N5Ta4 (I4/m, tetragonal) | r²SCAN | volume of the conventional unit cell 200.9 Å³ | number of formula units Z 2
Ba(IO3)2 (barium iodate) (C2, monoclinic) | r²SCAN+rVV10 | volume of the conventional unit cell 337.9 Å³ | number of formula units Z 2
zinc-blende ZnS | GGA-PBEsol | volume of the conventional unit cell (Z = 4) 153.2 Å³
AlGaN2 (R3m, rhombohedral) | MACE-MPA-0 (machine-learned potential) | volume of the conventional unit cell (hexagonal axes) 133.9 Å³ | number of formula units Z 3